First-principles data

At the DFT-r2SCAN level, ZrNbP (space group Pnma) shows a dω_max/dP of 3.8 cm-1/GPa, a Gruneisen parameter of the highest phonon mode of 1.77, a lowest mode Grüneisen parameter γ_i, excluding modes below 50 cm-1 of 1.2 and a bulk modulus (K) of 180 GPa.

According to DFT-r2SCAN, β-KSiH3 has a dω_max/dP of 12.7 cm-1/GPa, a Gruneisen parameter of the highest phonon mode of 0.09, a lowest mode Grüneisen parameter γ_i, excluding modes below 50 cm-1 of 0.05 and a bulk modulus (K) of 13 GPa.

According to DFT-r2SCAN, RbGaCr2O8 (space group C2/m) has a dω_max/dP of 2.8 cm-1/GPa, a Gruneisen parameter of the highest phonon mode of 0.06, a lowest mode Grüneisen parameter γ_i, excluding modes below 50 cm-1 of -0.01 and a bulk modulus (K) of 24 GPa.

At the DFT-r2SCAN level, DyCu4Al8 (space group I4/mmm) shows a dω_max/dP of 5.9 cm-1/GPa, a Gruneisen parameter of the highest phonon mode of 1.74, a lowest mode Grüneisen parameter γ_i, excluding modes below 50 cm-1 of 1.33 and a bulk modulus (K) of 114 GPa.

According to DFT-r2SCAN, Mo2GaC MAX phase has a dω_max/dP of 5.2 cm-1/GPa, a Gruneisen parameter of the highest phonon mode of 1.71 and a bulk modulus (K) of 202 GPa.

Experimentally, Cr2O3 (R-3c) has a bulk modulus of 238 GPa (eskolaite, isothermal). At the r2SCAN+U level, eskolaite (Cr2O3) shows a dω_max/dP of 4.5 cm-1/GPa, a Gruneisen parameter of the highest phonon mode of 1.54, a lowest mode Grüneisen parameter γ_i, excluding modes below 50 cm-1 of 0.34 and a bulk modulus (K) of 233 GPa.

According to DFT-r2SCAN, Zr2Co2In (space group P4/mbm, tetragonal) has a dω_max/dP of 2.6 cm-1/GPa, a Gruneisen parameter of the highest phonon mode of 1.23, a lowest mode Grüneisen parameter γ_i, excluding modes below 50 cm-1 of 1.09 and a bulk modulus (K) of 122 GPa.

According to DFT-r2SCAN, monoclinic Nb6C5 (space group C2/m) has a dω_max/dP of 1.5 cm-1/GPa, a Gruneisen parameter of the highest phonon mode of 0.54, a lowest mode Grüneisen parameter γ_i, excluding modes below 50 cm-1 of 0.54 and a bulk modulus (K) of 248 GPa.

At the DFT-r2SCAN level, Ca2BiScO6 (space group P2_1/c, monoclinic) shows a dω_max/dP of 5.5 cm-1/GPa, a Gruneisen parameter of the highest phonon mode of 1.18, a lowest mode Grüneisen parameter γ_i, excluding modes below 50 cm-1 of 0.5 and a bulk modulus (K) of 145 GPa.

According to DFT-r2SCAN, Gd2S3 (space group Pnma, orthorhombic) has a dω_max/dP of 4.3 cm-1/GPa, a Gruneisen parameter of the highest phonon mode of 1.05, a lowest mode Grüneisen parameter γ_i, excluding modes below 50 cm-1 of 0.8 and a bulk modulus (K) of 81 GPa.

At the DFT-r2SCAN level, CsNaGeF6 (space group Pbcm, orthorhombic) shows a dω_max/dP of 9.5 cm-1/GPa, a Gruneisen parameter of the highest phonon mode of 0.50, a lowest mode Grüneisen parameter γ_i, excluding modes below 50 cm-1 of 0.06 and a bulk modulus (K) of 33 GPa.

At the DFT-r2SCAN level, CaCo2P2 (space group I4/mmm) shows a dω_max/dP of 3.9 cm-1/GPa, a Gruneisen parameter of the highest phonon mode of 0.99, a lowest mode Grüneisen parameter γ_i, excluding modes below 50 cm-1 of 0.99 and a bulk modulus (K) of 95 GPa.

According to DFT-r2SCAN, Ca5Ge3H (space group I4/mcm, tetragonal) has a dω_max/dP of 21.8 cm-1/GPa, a Gruneisen parameter of the highest phonon mode of 1.11, a lowest mode Grüneisen parameter γ_i, excluding modes below 50 cm-1 of 0.7 and a bulk modulus (K) of 45 GPa.

At the DFT-r2SCAN level, Sc3Hf5N8 (space group R-3m, rhombohedral) shows a dω_max/dP of 3.3 cm-1/GPa, a Gruneisen parameter of the highest phonon mode of 1.47, a lowest mode Grüneisen parameter γ_i, excluding modes below 50 cm-1 of 1.09 and a bulk modulus (K) of 254 GPa.

At the r2SCAN+rVV10 level, Rb2(OH)Br (space group P2_1/m, monoclinic) shows a dω_max/dP of 0.1 cm-1/GPa, a Gruneisen parameter of the highest phonon mode of 0.00, a lowest mode Grüneisen parameter γ_i, excluding modes below 50 cm-1 of -0.12 and a bulk modulus (K) of 18 GPa.

At the DFT-r2SCAN level, Cu12As4S13 (space group I-43m) shows a dω_max/dP of 4.5 cm-1/GPa, a Gruneisen parameter of the highest phonon mode of 0.84, a lowest mode Grüneisen parameter γ_i, excluding modes below 50 cm-1 of -1.0 and a bulk modulus (K) of 71 GPa.